First-principles data

compound & space group & method & remark & result \\
\hline
Co$_4$Fe$_3$Pt$_3$ & No. 156 & vdW-DF2 & - & unit cell volume 140.7 Å³; number of atoms in the cell 10 \\
Ca$_2$O$_6$SrTe & No. 148 & r2SCAN & - & unit cell volume (hexagonal axes) 428.6 Å³; number of formula units Z 3 \\
Au$_2$Ca$_2$O$_3$ & No. 25 & r2SCAN & - & unit cell volume 1040 Å³; number of formula units Z 10; volume per atom 14.86 Å³ \\
Hf$_2$O$_6$Sn & No. 21 & RPBE & - & unit cell volume 451.1 Å³; number of atoms in the cell 18 \\
Bi$_4$CoRh$_3$S$_4$ & No. 146 & PBEsol & - & unit cell volume (hexagonal axes) 668.4 Å³; number of formula units Z 3 \\
O$_3$OsTl & No. 148 & SevenNet-0 (machine-learned potential) & doubtful: it relaxed to a cell whose proportions differ from the given one's by over 8% & unit cell volume (hexagonal axes) 587.8 Å³; number of atoms in the cell 30; volume per atom 19.59 Å³ \\
Ge$_2$Pt$_4$Sr$_3$ & No. 12 & PET-MAD-S 1.6 (machine-learned potential) & - & unit cell volume 420.8 Å³; number of atoms in the cell 18 \\
C$_3$GeSi$_4$ & No. 38 & LDA & - & unit cell volume 196.0 Å³; number of formula units Z 2 \\
LaO$_3$Y & No. 148 & HSE06 & - & unit cell volume (hexagonal axes, Z = 48) 3965 Å³ \\
F$_2$K$_2$O$_5$V$_2$ & No. 15 & PBE+U & - & unit cell volume (44 atoms) 800.4 Å³ \\
CuHgLiPbTe$_4$ & No. 82 & r2SCAN & - & unit cell volume (Z = 2) 519.9 Å³ \\
Au$_3$Lu$_3$Sb$_4$ & No. 186 & r2SCAN & - & unit cell volume 531.4 Å³; number of formula units Z 2 \\
FeMnNi$_2$ & No. 99 & PBE & - & unit cell volume 44.00 Å³; number of formula units Z 1 \\
K$_3$P & No. 194 & HSE06 & - & unit cell volume 280.7 Å³; number of atoms in the cell 8 \\
AgAl$_2$Ti & No. 156 & PET-MAD-S 1.6 (machine-learned potential) & - & unit cell volume 66.08 Å³; number of atoms in the cell 4; volume per atom 16.52 Å³ \\
TaNbCo3Cu & R3m & r2SCAN & doubtful: a missing or small moment may come from starting with too little spin, or none & unit cell volume (hexagonal axes, 18 atoms) 227.2 Å³ \\
As$_4$Ge$_3$ & No. 215 & rev-vdW-DF2 & - & unit cell volume 168.4 Å³; number of atoms in the cell 7; volume per atom 24.06 Å³ \\
HfSi$_2$W & No. 26 & SevenNet-0 (machine-learned potential) & - & unit cell volume 125.5 Å³; number of formula units Z 2 \\
Sc4AsSe4 & I4/m & vdW-DF-cx & - & unit cell volume (18 atoms) 397.3 Å³ \\
InZr$_3$ & No. 194 & AM05 & - & unit cell volume 173.2 Å³; number of atoms in the cell 8 \\
Ca$_2$MnO$_3$ & No. 71 & r2SCAN & - & unit cell volume 152.2 Å³; number of atoms in the cell 12 \\
La$_2$Mg & No. 123 & r2SCAN+SOC & - & unit cell volume (Z = 2) 201.5 Å³ \\
MgNY$_2$Zr & No. 123 & r2SCAN & - & unit cell volume 107.3 Å³; number of atoms in the cell 5 \\
Bi2SbS3 & P-3m1 & vdW-DF-cx & - & unit cell volume (12 atoms) 316.0 Å³; volume per atom 26.33 Å³ \\
Al$_2$La$_4$O$_9$ & No. 14 & HSE06 & - & unit cell volume 944.4 Å³; number of formula units Z 4 \\
Mo$_3$N$_6$NbTi$_2$ & No. 156 & r2SCAN & - & unit cell volume 119.5 Å³; number of formula units Z 1; volume per atom 9.959 Å³ \\
γ-CuI & F-43m & r2SCAN+rVV10 & - & unit cell volume 213.9 Å³; number of atoms in the cell 8 \\
CsAuS2 & C2/c & r2SCANh & - & unit cell volume 532.2 Å³; number of atoms in the cell 16 \\
NiPtCu8 & P2/m & AM05 & - & unit cell volume 116.5 Å³; number of formula units Z 1 \\
FeGa & No. 63 & r2SCAN+rVV10 & not the ground state & unit cell volume (Z = 4) 104.5 Å³; volume per atom 13.06 Å³ \\
S$_6$Si$_2$Zr & No. 14 & r2SCAN+rVV10 & - & unit cell volume 1678 Å³; number of atoms in the cell 72 \\
NiZnZr$_4$ & No. 97 & r2SCAN & - & unit cell volume 229.4 Å³; number of atoms in the cell 12 \\